Simulation summary

Compound	Symmetry	System	Functional	Result	experiment
LaIn₃	Pm-3m	-	PET-OMAD-S (machine-learned potential)	arithmetic mean of the Voigt and Reuss shear moduli 27.34 GPa; VRH-averaged elastic modulus E 70.90 GPa; elastic tensor component C11 89.30 GPa; elastic tensor component C12 42.50 GPa; elastic tensor component C44 30.34 GPa; Poisson's ratio (Voigt–Reuss–Hill average) 0.297	-
gamma-TiAl	P4/mmm	-	PET-OMAD-S (machine-learned potential)	arithmetic mean of the Voigt and Reuss shear moduli 62.61 GPa; VRH-averaged elastic modulus E 157.1 GPa; elastic tensor component C11 171.3 GPa; elastic tensor component C12 59.10 GPa; elastic tensor component C13 83.80 GPa; elastic tensor component C33 167.8 GPa	TiAl (γ, P4/mmm): shear modulus 70.1 GPa, Young's modulus 175 GPa
La₄SbP₃	Pm-3m	-	DFT (PBEsol)	arithmetic mean of the Voigt and Reuss shear moduli 41.11 GPa; VRH-averaged elastic modulus E 103.3 GPa; highest zone-center phonon frequency of the computed cell 192.0 cm⁻¹; mixing enthalpy with respect to Fm-3m LaP and Fm-3m LaSb 74.16 meV per atom; Poisson's ratio (Voigt–Reuss–Hill average) 0.257; speed of sound (longitudinal, polycrystalline) 4.730 km/s	-
zinc-blende cadmium monosulfide	F-43m	-	DFT (PBEsol)	arithmetic mean of the Voigt and Reuss shear moduli 17.68 GPa; VRH-averaged elastic modulus E 48.42 GPa; E − EWZ 1.44 meV per atom; Poisson's ratio (Voigt–Reuss–Hill average) 0.370; speed of sound (longitudinal, polycrystalline) 4.205 km/s	CdS (P63mc): Young's modulus 45 GPa, longitudinal speed of sound 4.25 km/s (single crystal, low temperature, resonant Brillouin scattering); CdS (hexagonal, P63mc): shear modulus 15 GPa (293 K, polycrystal average from single-crystal data), Poisson's ratio 0.38 (polycrystal, 293 K)
CaAgTeF	P4/nmm	-	DFT-LDA	arithmetic mean of the Voigt and Reuss shear moduli 29.53 GPa; VRH-averaged elastic modulus E 77.44 GPa; elastic tensor component C11 116.2 GPa; elastic tensor component C12 46.56 GPa; elastic tensor component C13 52.67 GPa	-
InAlSbP	Cm	-	PET-OMat-S+D3(BJ) (machine-learned potential)	arithmetic mean of the Voigt and Reuss shear moduli 29.65 GPa; VRH-averaged elastic modulus E 76.17 GPa; highest zone-center phonon frequency of the computed cell 409.2 cm⁻¹; mixing enthalpy with respect to R3m InAlSb₂ and R3m InAlP₂ 15.65 meV per atom	-
NiAs-type SnCu	P63/mmc	-	PET-MAD-S 1.6 (machine-learned potential)	arithmetic mean of the Voigt and Reuss shear moduli 6.34 GPa; VRH-averaged elastic modulus E 18.50 GPa; elastic tensor component C11 76.18 GPa; elastic tensor component C12 69.16 GPa; elastic tensor component C13 79.73 GPa; elastic tensor component C33 119.6 GPa	-
SnGeSi₂O₈	P1	-	rigid-ion Morse (force field)	arithmetic mean of the Voigt and Reuss shear moduli 21.67 GPa; VRH-averaged elastic modulus E 56.76 GPa; highest zone-center phonon frequency of the computed cell 1021 cm⁻¹; mixing enthalpy with respect to C2 GeSiO₄ and C2 SnSiO₄ 0.319 meV per atom; Poisson's ratio (Voigt–Reuss–Hill average) 0.309; speed of sound (longitudinal, polycrystalline) 5.212 km/s	-
double hexagonal close-packed elemental magnesium	-	started as P63/mmc	PET-OMat-S (machine-learned potential)	arithmetic mean of the Voigt and Reuss shear moduli 16.64 GPa; VRH-averaged elastic modulus E 41.98 GPa; elastic tensor component C11 53.69 GPa; elastic tensor component C12 20.02 GPa; elastic tensor component C13 15.09 GPa; elastic tensor component C33 56.64 GPa	Mg (hcp, P63/mmc): shear modulus 16.5 GPa; Mg (hexagonal, P63/mmc): Young's modulus 45 GPa
RuRh	P-3m1	-	PET-OMAD-S (machine-learned potential)	arithmetic mean of the Voigt and Reuss shear moduli 160.7 GPa; VRH-averaged elastic modulus E 410.9 GPa; elastic tensor component C11 545.8 GPa; elastic tensor component C12 173.2 GPa; elastic tensor component C13 198.0 GPa; elastic tensor component C33 549.9 GPa	-
BeSeO₄ (beryllium selenate)	I-4	-	DFT (PBEsol)	arithmetic mean of the Voigt and Reuss shear moduli 25.75 GPa; VRH-averaged elastic modulus E 59.97 GPa; elastic tensor component C11 68.30 GPa; elastic tensor component C12 -11.45 GPa; elastic tensor component C13 25.37 GPa	-
Ca₃PbF₈	Cmmm	-	PET-MAD-S 1.6 (machine-learned potential)	arithmetic mean of the Voigt and Reuss shear moduli 35.37 GPa; VRH-averaged elastic modulus E 92.59 GPa	-